Calculated properties

crystal & symmetry & functional & net magnetisation without the 4f contribution [μB per formula unit] \\
\hline
NdFe4B4 & No. 86 & r2SCAN & 0.00 \\
ErNiNpO6 & No. 163 & r2SCAN+U & 0.00 \\